Simulation summary

orthorhombic Au1 H1 O1 (space group Fddd, no. 70) by MACE-MPA-0 (machine-learned potential) → volume of the unit cell (48 atoms) 552.6 Å³
CaMo2O5 (space group P21/m) by PET-MAD-S 1.6 (machine-learned potential) → volume of the unit cell 207.9 Å³, number of formula units Z 2
tetragonal Pb1 S2 (space group P4_2/nmc, no. 137) by rVV10 → volume of the unit cell 162.1 Å³, number of atoms in the cell 6, volume per atom 27.02 Å³
trigonal La1 Sb3 Sn1 Ti3 (space group P3m1, no. 156) by r2SCAN → volume of the unit cell (8 atoms) 201.9 Å³
tetragonal Ca1 N4 O8 Ta4 Zn3 (space group P-42m, no. 111) by PBEsol → volume of the unit cell 230.1 Å³, number of atoms in the cell 20
3R-AgInO2 by PBEsol → volume of the unit cell (hexagonal axes) 174.9 Å³, number of formula units Z 3
tetragonal La5 Mg4 Sn1 (space group P4/mmm, no. 123) by r2SCAN → volume of the unit cell 315.2 Å³, number of formula units Z 1
hexagonal Ge1 Mg1 N2 (space group P-6m2, no. 187) by rev-vdW-DF2 → volume of the unit cell (4 atoms) 59.80 Å³